Computed values

compound	space group	method	MCA constant K from DFT-PBE [MJ/m³]	m_orb of the most magnetic atom (PBE) [Bohr magnetons]
Co3Pt	I4/mmm	PBE with spin-orbit coupling in second variation	-1.08	0.074